First-principles data

crystal, symmetry, method, result
niobium oxide (Nb2O5), P2_1/m, r²SCAN+D3(BJ), volume of the conventional unit cell (Z = 2) 174.6 Å³
NbMo2WSe8, Pmm2, rVV10, unit cell volume 260.1 Å³; number of formula units Z 1
copper manganese germanide (Cu2MnGe), I4/mmm, r²SCAN, cell volume (8 atoms) 105.4 Å³
cesium gold arsenide (CsAu2As), Cmcm, MACE-MPA-0+D3(BJ) (machine-learned potential), conventional cell volume 529.4 Å³; number of atoms in the cell 16
Sr3AsCl3, Pm-3m, LDA, volume of the conventional unit cell (Z = 1) 208.4 Å³; volume per atom 29.77 Å³
tetragonal Sr2NiWO6, -, GGA-PBEsol, unit-cell volume (20 atoms) 240.9 Å³
TiMg2 intermetallic, P6/mmm, BEEF-vdW, unit cell volume 60.87 Å³; number of formula units Z 1
zirconium molybdenum silicide (ZrMoSi4), Cmme, optB88-vdW, unit cell volume 373.0 Å³; number of atoms in the cell 24
aluminum vanadium oxide (Al4V2O9), P-3c1, r²SCAN+U, unit cell volume 272.4 Å³; number of atoms in the cell 30
CuZnGaSe3, Cm, r²SCAN, volume of the unit cell (12 atoms) 265.8 Å³; volume per atom 22.15 Å³
Ba3Zn3Bi4 intermetallic, Pnma, r²SCAN, conventional cell volume 1320 Å³; number of atoms in the cell 40
barium manganese tin antimonide (BaMnSnSb), Cmcm, MACE-MPA-0 (machine-learned potential), volume of the conventional unit cell 466.0 Å³; number of formula units Z 4; volume per atom 29.13 Å³
Cd4Se3Te, P3m1, bond-order (force field), conventional cell volume 232.4 Å³; number of formula units Z 1
lutetium nickel silicide (LuNiSi), Pnma, r²SCAN, cell volume V (Z = 4) 190.8 Å³
gallium chromium nitride (Ga2CrN3), C2/m, HSE, unit cell volume (Z = 2) 110.6 Å³
WRh2 intermetallic, Immm, MS-PBEl, cell volume 85.67 Å³; number of atoms in the cell 6
cadmium zinc telluride (CdZnTe2), Aem2, r²SCAN, conventional cell volume 1015 Å³; number of formula units Z 8; volume per atom 31.72 Å³
CaMgS2, R-3m, GGA-PBE, "unit-cell volume (hexagonal axes, 12 atoms) 246.1 Å³"
fcc K, -, LDA, cell volume V 250.9 Å³; number of atoms in the cell 4
Ir2RhCo4Ni intermetallic, P4/mmm, GGA-PBEsol, volume of the conventional unit cell 93.12 Å³; number of atoms in the cell 8
Ca2Mg3In2, P-1, r²SCAN, cell volume V 189.9 Å³; number of atoms in the cell 7; volume per atom 27.12 Å³
Cs2AgInBr2Cl4, I4/mmm, PBE+D3(BJ), volume of the conventional unit cell (20 atoms) 611.9 Å³
La4Pt2Ga5, P2/m, r²SCAN, volume of the unit cell 266.6 Å³; number of atoms in the cell 11; volume per atom 24.24 Å³
CsTbCdSe3, Cmcm, rVV10, cell volume V (24 atoms) 768.7 Å³